Calculated properties

## Ga(010)–ML PbI2 interface
r2SCAN+rVV10 with HSE06 band edges results
remark: this method failed a lab check: a barrier's change between two contacts, against spectra
Schottky barrier Φ_p: 2.632 eV

## amorphous Ti0.5Y0.5O1.07N0.46 on 4H-SiC
r2SCAN with hybrid band edges results
remark: a learned potential made the glass
valence band offset (barrier for holes): 1.32 eV

## crystalline TaV/a-HfO2, interfacial oxygen 4.5 nm⁻²
r2SCAN with HSE06 band edges results
remark: a learned potential made the glass; doubtful
Schottky barrier Φ_p: 4.057 eV

## largely disordered Ti3Sr/a-Al2O3, interfacial oxygen 4.5 nm⁻²
r2SCAN with HSE06 band edges results
remark: a learned potential made the glass; doubtful
Schottky barrier Φ_p: 5.268 eV